First-principles data

Formula & Space group & System & Method & Remark & Result \\
\hline
Sc2PdAu & P4/mmm & - & DFT (r2SCAN) & - & wavelength of the dip in R(λ) 470 nm; reflectivity at the dip wavelength 19 % \\
orthorhombic Bi5Mg2Rh & Cmcm & - & r2SCAN+rVV10 & - & volume 27.4 Å³ per atom \\
trigonal Ac3Al4Si6 & P-3m1 & - & DFT (r2SCAN) & - & wavelength of the dip in R(λ) 610 nm; reflectivity at the dip wavelength 42 % \\
cubic BiLaPd & F-43m & Bi vacancy, in the growth that favours it most & r2SCAN+rVV10 with HSE06 band edges & further charges may be stable & charge-state +3 formation energy (EF at the VB maximum) 3.17 eV; charge-state +2 formation energy (EF at the VB maximum) 2.46 eV \\